DFT results

| formula | space group | method | remark | net magnetic moment per formula unit [μB] |
|---|---|---|---|---|
| tetragonal Ni4Pd3W | I4/mmm | DFT (r2SCAN) | - | 0.00 |
| HfVSe4 | C2/m | rev-vdW-DF2 | - | 1.11 |
| PdPtNi3 | Pm | DFT (r2SCAN) | another spin order may be lower | 3.15 |
| hexagonal CPtV2 | P63/mmc | DFT (r2SCAN) | - | 0.00 |
| orthorhombic AsBrS | Pna21 | HSE06+D3 | - | 0.00 |
| CaCrP2O7 | Cc | r²SCAN+U | the magnetic order is undecided | 4.00 |
| orthorhombic MoO7Si2 | Pnnm | r²SCAN+U | - | 0.00 |
| Ag3AlF6 | C2/m | r²SCAN+rVV10 | - | 0.00 |
| monoclinic Au5Ir | C2/m | DFT-PBEsol | - | 0.38 |
| tetragonal Ir2P2Tm | P4/nmm | DFT (r2SCAN) | 4f moments left out | 0.00 |
| Li3TbAs2 | P-3m1 | DFT (r2SCAN) | 4f moments left out | 0.00 |
| monoclinic CsGaS4Sn | P2/c | r²SCAN+rVV10 | - | 0.00 |
| orthorhombic AgBiCdNd5 | Fmmm | DFT-PBEsol | 4f moments left out | 0.00 |
| cubic F6FeLiTl2 | Fm-3m | PBE+U | - | 0.00 |
| W3VS8 | P-6m2 | rev-vdW-DF2 | another spin order may be lower | 0.69 |
| trigonal FeO6SbTi | P-31c | r²SCAN+U | - | 0.00 |